Simulation summary

r2SCAN, harmonic predicts that Tc5Si3 (space group I4/mcm) has a ratio of the lowest phonon gap's upper edge to its lower (1 if there is no gap) by r2SCAN of 1, a zero-point energy by r2SCAN of 42.8 meV per atom and a vibrational entropy at 298 K by r2SCAN of 216.0 J/(mol K).

PBEsol+DMFT gives the (0001) surface of Ni2ZnAl2 (space group P-3m1) (4.9 Å film) an electronic heat capacity coefficient γ of 6.075 mJ/(mol K²).

PBEsol+DMFT predicts that FeCoPd4Si10 (space group C2/m) has an electronic heat capacity coefficient γ of 23.60 mJ/(mol K²).

r2SCAN+rVV10 gives CsUTiTe5 (space group Pmma) an energy above hull of 0.0 meV/atom, a cohesive energy of 4.05 eV/atom, a states at Fermi level of 0.29 per eV per atom, an unenhanced Sommerfeld coefficient of 5.52 mJ/(mol K²), a density of 6.52 g/cm³ and a formation energy with spin-orbit coupling of -1.022 eV/atom.

r2SCAN gives YCuAuSi2 (space group I-4m2) an energy above hull of 0.0 meV/atom, a cohesive energy of 4.78 eV/atom, a states at Fermi level of 0.20 per eV per atom, an unenhanced Sommerfeld coefficient of 2.30 mJ/(mol K²), a density of 7.94 g/cm³ and a formation energy with spin-orbit coupling of -0.642 eV/atom.

r2SCAN gives ScCo4Ga8 (space group I4/mmm) an energy above hull of 56 meV/atom, a cohesive energy of 3.78 eV/atom, a states at Fermi level of 0.59 per eV per atom, an unenhanced Sommerfeld coefficient of 17.9 mJ/(mol K²) and a density of 7.81 g/cm³.

PBEsol gives CdBeSe2 (space group I-42d) a lowest optical phonon at the zone centre (negative if imaginary) of 58.54 cm⁻¹, a mean electronic relative permittivity of 6.975, a mean linear thermal expansion coefficient at 300 K of 6.348 10⁻⁶/K, a mean Grüneisen parameter at 300 K of 0.722, a heat capacity at constant pressure at 300 K of 88.84 J/(mol K) and an entropy at 298.15 K of 129.40 J/(mol K).

r2SCAN gives LaScCu2Sn2 (space group P-3m1) an energy above hull of 5 meV/atom, a cohesive energy of 4.34 eV/atom, a states at Fermi level of 0.35 per eV per atom, an unenhanced Sommerfeld coefficient of 4.92 mJ/(mol K²), a density of 6.94 g/cm³ and a formation energy with spin-orbit coupling of -0.634 eV/atom.

PBEsol+DMFT predicts that Hf2Ru (space group P-3m1) has an electronic heat capacity coefficient γ of 10.278 mJ/(mol K²).

r2SCAN predicts that YbPdAl2 (space group Cmcm) has an energy above hull of 8 meV/atom, a cohesive energy of 4.09 eV/atom, a states at Fermi level of 0.82 per eV per atom, an unenhanced Sommerfeld coefficient of 7.76 mJ/(mol K²), a density of 7.29 g/cm³ and a formation energy with spin-orbit coupling of -0.773 eV/atom.

r2SCAN gives Sn3PS4F3 (space group R3) a vibrational entropy (50 K) of 67 J/(mol K), a vibrational entropy (100 K) of 152 J/(mol K), a vibrational entropy (200 K) of 283 J/(mol K), a vibrational entropy (298 K) of 376 J/(mol K), a vibrational entropy (600 K) of 556 J/(mol K) and a vibrational entropy (1000 K) of 693 J/(mol K).

r2SCAN predicts that MoNiIr (space group P2_1/m) has an energy above hull of 17 meV/atom, a cohesive energy of 6.02 eV/atom, a states at Fermi level of 0.74 per eV per atom, an unenhanced Sommerfeld coefficient of 5.28 mJ/(mol K²), a density of 14.34 g/cm³ and a formation energy with spin-orbit coupling of -0.216 eV/atom.